{"formula": "leiteite ZnAs2O4", "xc": "r2SCAN+rVV10", "phonon entropy at 50 K [J/(mol K)]": 16.8, "phonon entropy at 100 K [J/(mol K)]": 49.0, "phonon entropy at 200 K [J/(mol K)]": 108.5, "phonon entropy at 298 K [J/(mol K)]": 156.8, "phonon entropy at 600 K [J/(mol K)]": 261.8, "phonon entropy at 1000 K [J/(mol K)]": 346.5}
{"formula": "In4AsSe3", "sg": "I4/mmm, No. 139", "xc": "r2SCAN+rVV10", "energy above the hull (EAH) [meV atom⁻¹]": 80, "cohesive energy [eV per atom]": 3.22, "density of states at the Fermi energy [per eV per atom]": 0.33, "band-structure Sommerfeld coefficient γ_band [mJ/(mol K²)]": 6.24, "density [g/cm3]": 6.66}
{"formula": "VSn2PtS8", "sg": "P2/m, No. 10", "case": "uniaxial [100] strain of -3.6%", "xc": "PBEsol+DMFT", "electronic heat capacity coefficient [mJ/(mol K²)]": 26.34}
{"formula": "Sr3In4Bi4", "sg": "Immm", "xc": "r2SCAN+rVV10", "energy above the hull (EAH) [meV atom⁻¹]": 67, "cohesive energy [eV per atom]": 2.97, "density of states at the Fermi energy [per eV per atom]": 0.26, "band-structure Sommerfeld coefficient γ_band [mJ/(mol K²)]": 6.8, "density [g/cm3]": 7.11, "energy of formation including the spin-orbit interaction [eV per atom]": -0.536}
{"formula": "La8RuAg2", "sg": "C2/m, No. 12", "xc": "DFT (r2SCAN)", "energy above the hull (EAH) [meV atom⁻¹]": 45, "cohesive energy [eV per atom]": 4.12, "density of states at the Fermi energy [per eV per atom]": 1.07, "band-structure Sommerfeld coefficient γ_band [mJ/(mol K²)]": 27.8, "density [g/cm3]": 6.84}
{"formula": "CuNiP", "sg": "F-43m, No. 216", "xc": "PBEsol+DMFT", "electronic heat capacity coefficient [mJ/(mol K²)]": 4.866}
{"formula": "ZnPd5As", "sg": "P4/mmm, No. 123", "xc": "PBEsol+DMFT", "electronic heat capacity coefficient [mJ/(mol K²)]": 4.466}
{"formula": "CuAgSb", "sg": "I4/mmm, No. 139", "xc": "DFT (r2SCAN)", "energy above the hull (EAH) [meV atom⁻¹]": 74, "cohesive energy [eV per atom]": 3.03, "density of states at the Fermi energy [per eV per atom]": 0.36, "band-structure Sommerfeld coefficient γ_band [mJ/(mol K²)]": 2.58, "density [g/cm3]": 8.60, "energy of formation including the spin-orbit interaction [eV per atom]": 0.076}